Computed values

Al1 Au1 V2 (space group P4/mmm) / DFT (r2SCAN) / unscreened plasma energy of free electrons 3.89 eV / least unscreened plasma energy over polarisations 3.09 eV / lowest plasmon 14.78 eV / sunlight absorbed by an opaque piece 48 % / daylight through a 10 nm film 19 % / width of hyperbolic range 0.00 eV
MgNi3Si2 (space group P6/mmm) / DFT (r2SCAN) / unscreened plasma energy of free electrons 5.46 eV / least unscreened plasma energy over polarisations 3.75 eV / lowest plasmon 19.11 eV / plasmonic quality −ε1/ε2 at 633 nm 0.25 / sunlight absorbed by an opaque piece 41 % / daylight through a 10 nm film 28 %
Cu3 Ge4 Ni1 Sr2 (space group P-4m2) / DFT (r2SCAN) / unscreened plasma energy of free electrons 5.25 eV / least unscreened plasma energy over polarisations 2.78 eV / lowest plasmon 13.69 eV / plasmonic quality −ε1/ε2 at 633 nm 0.92 / sunlight absorbed by an opaque piece 35 % / daylight through a 10 nm film 46 %
Pt1 Te3 Y4 (space group Cmmm) / r2SCAN+rVV10 / unscreened plasma energy of free electrons 2.41 eV / least unscreened plasma energy over polarisations 2.00 eV / lowest plasmon 14.92 eV / sunlight absorbed by an opaque piece 62 % / daylight through a 10 nm film 55 % / width of hyperbolic range 0.00 eV
In2 Nb3 S2 Se4 (space group P-6m2) / r2SCAN+rVV10 / unscreened plasma energy of free electrons 2.02 eV / least unscreened plasma energy over polarisations 1.12 eV / lowest plasmon 19.61 eV / sunlight absorbed by an opaque piece 60 % / daylight through a 10 nm film 32 % / width of hyperbolic range 0.00 eV
Co3 Ge2 Ti2 (space group R3m) / DFT (r2SCAN) / unscreened plasma energy of free electrons 1.69 eV / lowest plasmon 17.54 eV / sunlight absorbed by an opaque piece 50 % / daylight through a 10 nm film 16 % / width of hyperbolic range 0.00 eV / mean interband ε2 from 800 to 2500 nm 12
C1 La2 Mn1 Zn1 (space group P4/mmm) / DFT (r2SCAN) / unscreened plasma energy of free electrons 2.74 eV / least unscreened plasma energy over polarisations 1.83 eV / lowest plasmon 12.74 eV / plasmonic quality −ε1/ε2 at 633 nm 0.25 / sunlight absorbed by an opaque piece 44 % / daylight through a 10 nm film 32 %
Ge2 In6 Ir1 (space group P-62m) / DFT (r2SCAN) / unscreened plasma energy of free electrons 4.86 eV / least unscreened plasma energy over polarisations 4.25 eV / lowest plasmon 12.87 eV / plasmonic quality −ε1/ε2 at 633 nm 0.37 / sunlight absorbed by an opaque piece 29 % / daylight through a 10 nm film 12 %
In1 Ru2 Sn1 (space group Fm-3m) / DFT (r2SCAN) / unscreened plasma energy of free electrons 5.80 eV / lowest plasmon 16.49 eV / sunlight absorbed by an opaque piece 47 % / daylight through a 10 nm film 26 % / mean interband ε2 from 800 to 2500 nm 6.3
Al2 Ga1 Sr2 (space group C2/m) / DFT (r2SCAN) / unscreened plasma energy of free electrons 2.61 eV / least unscreened plasma energy over polarisations 1.62 eV / lowest plasmon 11.20 eV / plasmonic quality −ε1/ε2 at 633 nm 0.10 / sunlight absorbed by an opaque piece 50 % / daylight through a 10 nm film 36 %
Co1 Mg1 Sn3 (space group C2/m) / DFT (r2SCAN) / unscreened plasma energy of free electrons 3.05 eV / least unscreened plasma energy over polarisations 2.67 eV / lowest plasmon 13.94 eV / sunlight absorbed by an opaque piece 39 % / daylight through a 10 nm film 13 % / width of hyperbolic range 0.00 eV
Eu1 Si2 (space group P6/mmm) / DFT (r2SCAN) / unscreened plasma energy of free electrons 3.28 eV / least unscreened plasma energy over polarisations 2.52 eV / lowest plasmon 14.64 eV / plasmonic quality −ε1/ε2 at 633 nm 0.91 / sunlight absorbed by an opaque piece 36 % / daylight through a 10 nm film 32 %
Au1 Cu4 Pd1 (space group F-43m) / DFT (r2SCAN) / unscreened plasma energy of free electrons 6.68 eV / plasmonic quality −ε1/ε2 at 633 nm 0.24 / sunlight absorbed by an opaque piece 32 % / daylight through a 10 nm film 20 % / mean interband ε2 from 800 to 2500 nm 19
C14 Laves phase DyOs2 / DFT (r2SCAN) / unscreened plasma energy of free electrons 4.05 eV / least unscreened plasma energy over polarisations 3.83 eV / lowest plasmon 8.76 eV / plasmonic quality −ε1/ε2 at 633 nm 0.06 / sunlight absorbed by an opaque piece 37 % / daylight through a 10 nm film 16 %
Ga3 Ni4 Ta1 (space group R-3m) / DFT (r2SCAN) / unscreened plasma energy of free electrons 4.13 eV / lowest plasmon 16.31 eV / sunlight absorbed by an opaque piece 46 % / daylight through a 10 nm film 25 % / width of hyperbolic range 0.00 eV / mean interband ε2 from 800 to 2500 nm 27
Mg6 Sr1 Zn2 (space group P4/mmm) / DFT (r2SCAN) / unscreened plasma energy of free electrons 6.44 eV / least unscreened plasma energy over polarisations 6.20 eV / lowest plasmon 10.83 eV / plasmonic quality −ε1/ε2 at 633 nm 1.1 / sunlight absorbed by an opaque piece 19 % / daylight through a 10 nm film 22 %